r²SCAN gives In2Y6Ga3Si (I4mm) (remark: without LO-TO splitting) a highest optical phonon frequency at Γ of 251 cm^-1.

HSE06 with spin–orbit coupling predicts that the GaN–In0.1875Al0.125Ga0.6875N heterointerface grown on GaN(0001) has a conduction band offset E_c(In0.1875Al0.125Ga0.6875N) − E_c(GaN) of -0.349 eV, a theoretical band gap E_g of GaN of 3.22 eV and a theoretical band gap E_g of In0.1875Al0.125Ga0.6875N of 2.76 eV.

r²SCAN gives Y3CmS6 (P21/m) an abs(m_s) on Cm (SOC) of 6.58 μ_B.

r²SCAN gives BaMg2Te3 (Cmcm) a density of 4.87 g/cm^3 and an E_coh per atom of 3.40 eV/atom.